Calculated properties

Sc3GeSe2 (Immm, no. 71)
functional: r²SCAN
unit cell volume (Z = 2): 247.9 Å³

potassium tungsten technetium oxide (K2WTcO6) (Fm-3m, no. 225)
functional: r2SCAN+rVV10
unit cell volume (Z = 4): 478.8 Å³

Nb (Im-3m)
functional: SevenNet-0 (machine-learned potential)
unit cell volume: 36.58 Å³
number of atoms in the cell: 2

monoclinic gallium(III) selenide
functional: MS2
unit cell volume (Z = 4): 502.6 Å³

AgCuHgSiS4 (I-4, no. 82)
functional: PET-OMat-S (machine-learned potential)
unit cell volume (Z = 2): 339.2 Å³
volume per atom: 21.20 Å³

NaGaBiI (P63mc)
functional: PBE
unit cell volume: 361.5 Å³
number of formula units Z: 2

B2NP (I-42d, no. 122)
functional: PBEsol
unit cell volume: 136.0 Å³
number of atoms in the cell: 16

corundum-type Co4Nb2O9
functional: r²SCAN
unit cell volume (Z = 2): 322.8 Å³

Al9NiPt5 (R3)
functional: EAM (force field)
unit cell volume (hexagonal axes, 45 atoms): 725.6 Å³

GdRh intermetallic (Pm-3m, no. 221)
functional: PBE
unit cell volume (Z = 1): 41.50 Å³

CaSc5Pd6 intermetallic (Cmmm, no. 65)
functional: r²SCAN
unit cell volume (Z = 2): 441.4 Å³
volume per atom: 18.39 Å³

SnGeSSe (Cm)
functional: PBEsol
remark: doubtful: it relaxed to a cell whose proportions differ from the given one's by over 8%
unit cell volume (8 atoms): 182.0 Å³